Simulation summary

When Ba4AcS5 [I4/m] is calculated with r2SCAN+rVV10, the theoretical Eg (with SOC) is 0.00 eV.